Calculations on LaAlSe2 (Cm, No. 8) (at 6 GPa) with MACE-MPA-0 (machine-learned potential) yield a volume per atom of 23.2 Å³/atom.
Calculations on La2AgIn3 (P3m1, No. 156) (at 1.5 GPa) with PBEsol yield a volume per atom of 26.0 Å³/atom.